{"compound": "HfO2", "space_group": "Pca21", "system": "Ta on Hf's site next to interstitial H", "method": "PBE0", "remark": "some electrons of Ta_Hf–H_i(-5) may be the host's own; some electrons of Ta_Hf(-4) may be the host's own", "E_b for (Ta(Hf)-Hᵢ)[5-] formed from Ta(Hf)[4-] + Hᵢ[-] (isolated defects minus complex) [eV]": 0.10}